Crystal	Symmetry	Theory	Result
Cd4Zn2SeS3Te2	#5	Stillinger-Weber (force field)	cell volume (Z = 2) 632.5 Å³
SrAl2Te4	#97	PET-OMat-S (machine-learned potential)	volume of the unit cell 479.3 Å³; number of formula units Z 2
HfAu3S4	#215	HSE06 hybrid DFT	unit-cell volume (8 atoms) 218.6 Å³
Ca3SeTe2	P-3m1	r2SCAN meta-GGA	volume of the conventional unit cell (6 atoms) 181.5 Å³
Cr3Cu	#65	SevenNet-0 (machine-learned potential)	unit-cell volume 92.84 Å³; number of atoms in the cell 8
LaNi3B4O12	#155	PBE+U	volume of the unit cell (hexagonal axes) 631.8 Å³; number of formula units Z 3
SiC	#58	SevenNet-l3i5 (machine-learned potential)	volume of the unit cell (Z = 4) 88.01 Å³; volume per atom 11.00 Å³
ZnSn2GeO4	#8	rev-vdW-DF2	volume of the unit cell 243.3 Å³; number of atoms in the cell 16